{"compound": "Al₂TeSe₂", "space_group": "#109", "method": "AFQMC on cohesion (with the RPA's size correction)", "cohesive energy by AFQMC [eV per atom]": 3.86, "share of the cohesive energy that comes from correlation [%]": 38}
{"compound": "ordered PbZr₀.₅Ti₀.₅O₃", "space_group": "#107", "method": "AFQMC on cohesion (with the RPA's size correction)", "cohesive energy by AFQMC [eV per atom]": 6.01, "share of the cohesive energy that comes from correlation [%]": 44}